First-principles data

compound; symmetry; functional; result; measured
CsLiUBr6; P-31c; r2SCAN+U; "energy above hull (E_hull) 27 meV/atom; calculated density 3.89 g cm⁻³"; -
Na₆NiBr₆Cl₂; Fm3̄m, cubic; r2SCAN+U+rVV10; "energy above hull (E_hull) 24 meV/atom; calculated density 3.28 g cm⁻³"; -
InO(OH); Pmn2₁, orthorhombic; r²SCAN; "energy above hull (E_hull) 0.0 meV/atom; cohesive energy 4.18 eV/atom; calculated density 6.12 g cm⁻³"; density 6.25 g/cm³ (X-ray density)
EuHBr; P4/nmm, tetragonal; r²SCAN; "energy above hull (E_hull) 0.0 meV/atom; cohesive energy 3.51 eV/atom; calculated density 6.21 g cm⁻³"; -
LiCr₂AsO₆; R3, rhombohedral; r2SCAN+U; "energy above hull (E_hull) 29 meV/atom; calculated density 4.91 g cm⁻³"; -
HfZrCo₂Sb₂; Pm, monoclinic; r²SCAN; "energy above hull (E_hull) 0.0 meV/atom; cohesive energy 5.16 eV/atom; calculated density 9.48 g cm⁻³; SOC-corrected formation energy -0.727 eV/atom"; -
Ba₂MgP₂; Ibam, orthorhombic; r2SCAN+rVV10; "energy above hull (E_hull) 0.0 meV/atom; cohesive energy 3.89 eV/atom; calculated density 4.04 g cm⁻³"; -
C₁₅H₁₄BrNO; C2, monoclinic; r2SCAN+rVV10; "energy above hull (E_hull) 219 meV/atom; cohesive energy 5.00 eV/atom; calculated density 1.59 g cm⁻³"; -
Cs₂HfTe₃O₁₂; R3̄m, rhombohedral; r²SCAN; "energy above hull (E_hull) 0.0 meV/atom; cohesive energy 4.50 eV/atom; calculated density 6.13 g cm⁻³; SOC-corrected formation energy -1.785 eV/atom"; -
mangangordonite (MnAl₂(PO₄)₂(OH)₂·8H₂O); -; r2SCAN+U; "energy above hull (E_hull) 1 meV/atom; calculated density 2.35 g cm⁻³"; -
WMo2Se2S4; P-6m2; r2SCAN+rVV10; "energy above hull (E_hull) 41 meV/atom; cohesive energy 5.08 eV/atom; calculated density 6.27 g cm⁻³; SOC-corrected formation energy -0.838 eV/atom"; -
CsGaCr₂O₈; P3̄m1, trigonal; r²SCAN; "energy above hull (E_hull) 8 meV/atom; cohesive energy 4.74 eV/atom; calculated density 3.52 g cm⁻³"; -